First-principles data

EAM (force field) gives D022 TiAl3 (I4/mmm) (remark: doubtful: it relaxed to a cell whose proportions differ from the given one's by over 8%) a wavenumber of the lowest-lying optical phonon at the Brillouin zone centre (negative if imaginary) of 224.3 cm⁻¹. GW (G0W0@r²SCAN) gives Y2GeO5 (C2/c) a calculated band gap Eg of 6.59 eV. r²SCAN+rVV10 predicts that a neutral S vacancy in sulvanite-type Cu3TaS4 (P-43m) has a change in total supercell magnetisation on introducing a vacancy of 0.00 μ_B. LDA predicts that cubic lanthanum dihydride ((001) biaxial strain, ε∥ = +3%, ε⊥ = 0) has a wavenumber of the lowest-lying optical phonon at the Brillouin zone centre (negative if imaginary) of 790.2 cm⁻¹. GGA-PBEsol gives TlI (Fm-3m) (remark: without LO-TO splitting) a top zone-centre optical mode of 55 cm⁻¹. As measured, TlI (CsCl type, Pm-3m) has a zone-centre TO phonon of 53 cm⁻¹ (infrared absorption). PET-MAD-S 1.6 (machine-learned potential) gives Ti2NbCN2 (I4/mmm) a formation enthalpy of -1.51 eV/atom. r²SCAN gives hexagonal Mn₂SrH₆ (P6/mmm) a ρ of 3.68 g/cm3, a signed distance to the hull of all other phases (positive above) of -57 meV/atom, a cohesive energy per atom of 2.79 eV/atom and a total density of states (TDOS) at EF of 0.20 per eV per atom. r²SCAN predicts that antiperovskite InTi₃C (Pm-3m) (constrained to the Ti₃AlC lattice) has a calculated band gap Eg of 0.00 eV.